{"compound": "rhombohedral Ba6MoWO12", "space_group": "R-3, rhombohedral", "method": "HSE06", "computed band gap [eV]": 3.8}
{"compound": "C4H10Se", "space_group": "P21", "system": "at 2 GPa", "method": "rVV10", "remark": "without LO-TO splitting", "highest Γ-point phonon frequency [1/cm]": 3062}
{"compound": "monoclinic Zr3Pd2Ni2P4", "space_group": "Pm, monoclinic", "method": "HSE06", "computed band gap [eV]": 0.0}
{"compound": "cubic Ti7VN8", "space_group": "Fm-3m, cubic", "system": "N 1s core level, reference: TiN, in space group 225", "method": "r2SCAN", "binding energy EB (EF = 0) [eV]": 397.14, "core-level shift [eV]": -0.03, "initial-state term of the binding energy shift ΔEB [eV]": -0.03, "core-level shift due to final-state effects [eV]": 0.00}
{"compound": "Y3IrAu2", "space_group": "P4/mmm", "method": "r2SCAN", "remark": "metallic, and in good metals electrons carry most of the heat", "B/G ratio": 3.22, "longitudinal wave velocity [km/s]": 3.74, "sound velocity vT (shear mode) [km/s]": 1.75, "mean acoustic wave velocity [km/s]": 1.97, "TD [K]": 210, "lower limit of lattice thermal conductivity [W/(m·K)]": 0.51}
{"compound": "RePd2Co", "space_group": "I4/mmm", "system": "on the lattice of MnPd2Co", "method": "r2SCAN", "remark": "doubtful", "atomic orbital magnetic moment (most magnetic element) [μB]": 0.157}
{"compound": "triclinic Fe7Co4Ga", "space_group": "P-1, triclinic", "method": "r2SCAN", "max. atomic moment [μB]": 2.94, "saturation magnetization [T]": 2.20, "unsigned degree of spin polarisation at EF [%]": 32, "energetic preference for ferromagnetism over the lowest-lying alternative ordering [meV per magnetic atom]": 120}
{"compound": "(001)-oriented tetragonal Cs2NiO2 surface", "space_group": "I4/mmm, tetragonal", "method": "r2SCAN+U+rVV10", "remark": "about 1.0 eV more on a face of like energy", "surface electron affinity (semilocal DFT) [eV]": 0.82, "E_vac − E_VBM (semilocal DFT) [eV]": 3.58}
{"compound": "monoclinic YMg3Ni", "space_group": "P21/m, monoclinic", "method": "r2SCAN", "electric field gradient Vzz at Y [×10²¹ V/m²]": 4.03, "η of the EFG at Y": 0.09, "electric field gradient Vzz at Ni [×10²¹ V/m²]": 5.47, "η of the EFG at Ni": 0.34, "magnitude of the Ni quadrupole coupling constant [MHz]": 21.4, "highest ν_NQR(Ni) [MHz]": 10.9}
{"compound": "MnAlTeO6", "space_group": "C2/c", "method": "r2SCAN+U", "nearest-neighbour Al–O distance [Å]": 1.85, "nearest-neighbour Te–O distance [Å]": 1.89, "nearest-neighbour Mn–O distance [Å]": 1.97}
{"compound": "rhombohedral La2N", "space_group": "R-3m, rhombohedral", "method": "r2SCAN+rVV10", "reflectance dip wavelength [nm]": 400, "reflectance at the dip [%]": 18}
{"compound": "orthorhombic V3Co3Pt2", "space_group": "Pmmm, orthorhombic", "method": "r2SCAN", "vanadium 3d occupation number per atom": 3.9, "occupied V 3d band centre relative to EF [eV]": -2.14, "cobalt 3d occupation number per atom": 7.8, "occupied Co 3d band centre relative to EF [eV]": -2.43, "platinum 5d occupation number per atom": 8.9, "occupied Pt 5d band centre relative to EF [eV]": -4.52}
{"compound": "tulameenite (FePt2Cu)", "method": "r2SCAN", "total magnetic moment per atom [μB per atom]": 1.0}
{"compound": "BaMo0.7Zr0.3(PO4)2", "space_group": "P-1, triclinic", "system": "random alloy", "method": "r2SCAN+U", "average magnitude of the local Mo spin moment (atomic spheres) [μB]": 1.10}
{"compound": "Ba3As4", "space_group": "Fdd2", "method": "r2SCAN and r2SCAN+rVV10", "εs": 16}
{"compound": "GeAs4Se8", "space_group": "F-43m", "method": "HSE06", "computed band gap [eV]": 0.9}
{"compound": "orthorhombic IrPTe", "space_group": "Pmn21, orthorhombic", "method": "MACE-MPA-0 (machine-learned potential)", "heat of formation [eV atom⁻¹]": -0.5}
{"compound": "trigonal BaPBiO6", "space_group": "P312, trigonal", "method": "r2SCAN+D3(BJ)-ATM", "heat of formation [eV atom⁻¹]": -2.0}
{"compound": "tetragonal Ga2NP", "space_group": "P-4m2, tetragonal", "method": "PBEsol", "remark": "without LO-TO splitting", "highest Γ-point phonon frequency [1/cm]": 534}
{"compound": "half-Heusler HfCoSb", "space_group": "F-43m, cubic", "method": "r2SCAN", "electron Fröhlich coupling constant": 0.503, "Eb (electron polaron) [meV]": 18, "e⁻ polaron eff. mass [m_0]": 1.6, "mean longitudinal optical phonon energy [meV]": 35}
{"compound": "orthorhombic Fr2GeAs2", "space_group": "Ibam, orthorhombic", "method": "r2SCAN+rVV10", "electric field gradient Vzz at Fr [×10²¹ V/m²]": 15.5, "η of the EFG at Fr": 0.89, "electric field gradient Vzz at Ge [×10²¹ V/m²]": -0.96, "η of the EFG at Ge": 0.57, "magnitude of the Ge quadrupole coupling constant [MHz]": 4.55, "highest ν_NQR(Ge) [MHz]": 0.739}
{"compound": "orthorhombic CuScSn2S5", "space_group": "Cmc21, orthorhombic", "method": "r2SCAN", "a-axis hole effective mass [m_0]": 0.46, "hole effective mass along the c axis [m_0]": 2.4, "hole eff. mass (b direction) [m_0]": 35}
{"compound": "tetragonal BaPbO3", "space_group": "I4/mcm", "system": "+1% biaxial strain in the (100) plane", "method": "MACE-MPA-0 (machine-learned potential)", "lowest zone-centre optic mode frequency (negative when imaginary) [1/cm]": -46.77}
{"compound": "hexagonal NaBeAs", "space_group": "P63/mmc, hexagonal", "method": "HSE06", "computed band gap [eV]": 2.0}